Calculated properties

| Crystal | Space group | Method | Unit cell volume [Å³] | Number of atoms in the cell |
|---|---|---|---|---|
| HfGeTe | P4/nmm | DFT-r2SCAN | 142.4 | 6 |